DFT-r2SCAN predicts that Pb4ZnS4Se (space group R3m) has a unit-cell volume (hexagonal axes) of 759.9 Å³, a number of atoms in the cell of 30 and a volume per atom of 25.33 Å³.
r²SCAN+rVV10 gives Th2Rh (space group I4/mcm) a unit-cell volume of 304.9 Å³ and a number of formula units Z of 4.